Computed values

PBE+D3 gives GaBP2 (R3m) a volume of the unit cell (hexagonal axes) of 190.3 Å³ and a number of atoms in the cell of 12.
PBE gives Tl6VNbO8 (Amm2) a volume of the unit cell of 702.0 Å³ and a number of formula units Z of 2.